First-principles data

Al₂Ga₃P₂Sb₃ (R3m, rhombohedral) by r2SCAN -> hole mass (harmonic mean over directions) 0.163 m_e
Cl₂O₂Se (Fdd2, orthorhombic), at 8 GPa by BLYP+D3(BJ) (remark: doubtful: it relaxed to a cell whose proportions differ from the given one's by over 8%) -> hole mass (harmonic mean over directions) 1.611 m_e
As₂Be (C2/c, monoclinic), -1.6% biaxial strain in the (001) plane by r2SCAN -> hole mass (harmonic mean over directions) 0.199 m_e, energy relative to the unstrained cell 4.687 meV/atom, mean in-plane stress, positive in tension -2.506 GPa
AsCl₂PTe₂ (Cm, monoclinic) by rVV10 -> hole mass (harmonic mean over directions) 0.533 m_e, shear modulus (Hill average) 19.14 GPa, Young's modulus (Hill average) 48.30 GPa, Poisson's ratio (Hill average) 0.262
Al₃As₅GaIn (Imm2, orthorhombic) by PBEsol -> hole mass (harmonic mean over directions) 0.170 m_e, shear modulus (Hill average) 36.82 GPa, Young's modulus (Hill average) 93.58 GPa, Poisson's ratio (Hill average) 0.271, Vickers hardness (empirical estimate) 5.560 GPa
Ba₃Cu₂O₅S₂Sc₂ (I4/mmm, tetragonal) by PBEsol -> hole mass (harmonic mean over directions) 1.099 m_e
BGeLiS₄ (I-4, tetragonal) by PBEsol -> hole mass (harmonic mean over directions) 0.689 m_e, shear modulus (Hill average) 22.60 GPa, Young's modulus (Hill average) 57.89 GPa, elastic constant C11 73.79 GPa, elastic constant C12 16.83 GPa
Cs₂SnTe₄Zn₂ (C2/m, monoclinic) by r2SCAN -> hole mass (harmonic mean over directions) 0.778 m_e
BrCl₃I₈ (P1, triclinic) by r²SCAN+D3(BJ) -> hole mass (harmonic mean over directions) 2.343 m_e, highest zone-centre vibration of the computed cell 313.2 cm⁻¹, energy of mixing from I2Br and I2Cl in the P1 structure 4.065 meV/atom
As₄Ba₃Mg₂Sr (Cm, monoclinic) by PBEsol -> hole mass (harmonic mean over directions) 0.392 m_e, highest zone-centre vibration of the computed cell 265.7 cm⁻¹, energy of mixing from Ba2MgAs2 and Sr2MgAs2 in the Cmc21 structure -6.846 meV/atom
Na4BrCl3 (Amm2) by r2SCAN (remark: doubtful) -> hole mass (harmonic mean over directions) 2.853 m_e
CdO₄Zn₃ (P-4m2, tetragonal) by r2SCAN -> hole mass (harmonic mean over directions) 0.377 m_e
AsCa₂Cs₂Sb (P4mm, tetragonal) by r2SCAN (remark: doubtful) -> hole mass (harmonic mean over directions) 3.335 m_e
Se2F (C2/m) by r²SCAN+D3(BJ) -> hole mass (harmonic mean over directions) 0.499 m_e
BeMn₂Se₂Te (P3m1, trigonal) by r2SCAN (remark: not the ground state) -> hole mass (harmonic mean over directions) 0.329 m_e, shear modulus (Hill average) 17.78 GPa, Young's modulus (Hill average) 48.18 GPa, elastic constant C11 82.97 GPa, elastic constant C12 39.16 GPa, elastic constant C13 38.13 GPa
As₂KTa (I-42d, tetragonal) by WC -> hole mass (harmonic mean over directions) 0.564 m_e
SnCd3SeTe3 (R3m) by r2SCAN -> hole mass (harmonic mean over directions) 1.456 m_e
AsBaCs (P4/nmm, tetragonal) by HLE16 (remark: doubtful) -> hole mass (harmonic mean over directions) 2.252 m_e
In2TaAsO8 (Cmmm) by r²SCAN+D3(BJ) -> hole mass (harmonic mean over directions) 1.900 m_e
CaCu₃O₁₂Si₄ (Im-3, cubic) by r²SCAN+rVV10 -> hole mass (harmonic mean over directions) 3.943 m_e, largest spin moment on one atom 0.690 μB
Ag4TiGeS6 (P1) by r2SCAN (remark: doubtful) -> hole mass (harmonic mean over directions) 2.309 m_e
Ca₅O₄Se (C2/m, monoclinic) by PBEsol (remark: doubtful) -> hole mass (harmonic mean over directions) 0.542 m_e
C₁₂H₁₆CdN₂S₈ (C2/m, monoclinic) by r²SCAN+D3(BJ) (remark: doubtful) -> hole mass (harmonic mean over directions) 2.942 m_e
Ba₄O₁₂PbZr₃ (Im-3m, cubic) by PBEsol (remark: doubtful) -> hole mass (harmonic mean over directions) 1.227 m_e